Calculated properties

| Crystal | Symmetry | Case | Functional | Remark | Result |
|---|---|---|---|---|---|
| Mo2RuSe4 | P-1 | mobile electrons | r²SCAN with spin–orbit coupling | The undoped crystal's own electrons and holes change the coefficient by 10 μV/K or more up to 10¹⁸ per cm³ at 600 K and up to 10¹⁹ at 900 K, and the second set's often at heavier doping and lower temperature too. Those values hang on the gap, and on giving electrons and holes the same relaxation time. r2SCAN usually makes a gap too narrow. HSE06 gives these bands a gap of 0.85 eV | highest power factor over relaxation time (300 K) 7.3 ×10¹⁰ W/(m K² s); highest power factor over relaxation time (600 K) 18 ×10¹⁰ W/(m K² s); highest power factor over relaxation time (900 K) 24 ×10¹⁰ W/(m K² s) |
| ScMgPd4In2 | R-3m | - | DFT (r2SCAN) | - | quadrupole coupling size (Mg) 0.934 MHz; highest NQR line (Mg) 0.280 MHz; field gradient Vzz (In) 0.61 ×10²¹ V/m²; field gradient's asymmetry (In) 0.00; quadrupole coupling size (In) 11.4 MHz; highest NQR line (In) 1.89 MHz |